r2SCAN run on orthorhombic Cs2LiCuH4 [Fddd] finished: E_hull = 0.0 meV atom⁻¹, E_coh = 2.32 eV per atom, crystallographic density Dx = 3.56 g/cm³